SevenNet-l3i5 (machine-learned potential) run on MgSnAsSb [R3m] finished: cell volume V (hexagonal axes, 12 atoms) = 378.6 Å³, volume per atom = 31.55 Å³
DFT-r2SCAN run on cubic BiTl2Li [Fm-3m, cubic] finished: unit cell volume = 461.9 Å³, number of atoms in the cell = 16
SevenNet-0 (machine-learned potential) run on hexagonal WTiN2 [P-6m2, hexagonal] finished: unit cell volume = 40.24 Å³, number of atoms in the cell = 4, volume per atom = 10.06 Å³
DFT (LDA) run on tetragonal AlAgCo2 [P4/mmm, tetragonal] finished: volume of the conventional unit cell = 48.52 Å³, number of atoms in the cell = 4
DFT-r2SCAN run on Mn3Ni2PdAs3 [I-4m2] finished: cell volume V = 282.2 Å³, number of atoms in the cell = 18, volume per atom = 15.68 Å³
DFT (LDA) run on orthorhombic ZnMgBaSe3 [Cmcm, orthorhombic] finished: unit cell volume = 570.7 Å³, number of atoms in the cell = 24
DFT-PBEsol run on SnGeHf2O8 [Imm2] finished: conventional cell volume (24 atoms) = 280.3 Å³
DFT-r2SCAN run on Hg3O2F2 [P21/c] finished: volume of the conventional unit cell = 227.4 Å³, number of formula units Z = 2
LAK run on trigonal K2FrF3 [P-3m1, trigonal] finished: volume of the conventional unit cell (Z = 1) = 130.4 Å³
Stillinger-Weber (force field) run on trigonal Hg6S2Se3Te [P3m1, trigonal] finished: unit cell volume (12 atoms) = 334.5 Å³
DFT-PBE run on tetragonal HgLi6O4 [P4_2/nmc, tetragonal] finished: cell volume (22 atoms) = 228.3 Å³, volume per atom = 10.38 Å³
rev-vdW-DF2 run on orthorhombic SbAs3 [Fdd2, orthorhombic] finished: volume of the conventional unit cell (Z = 8) = 772.2 Å³, volume per atom = 24.13 Å³
DFT-r2SCAN run on orthorhombic ScYSe3 [Pnma, orthorhombic] finished: unit-cell volume = 486.0 Å³, number of formula units Z = 4
DFT-PBE run on rhombohedral SnMg2GeO6 [R3, rhombohedral] finished: cell volume V (hexagonal axes) = 325.8 Å³, number of atoms in the cell = 30
DFT-HSE06 run on monoclinic V2CdO6 [C2/m, monoclinic] finished: cell volume V (18 atoms) = 259.7 Å³
DFT-r2SCAN run on cubic Mo [Pm-3n, cubic] finished: unit cell volume = 127.6 Å³, number of atoms in the cell = 8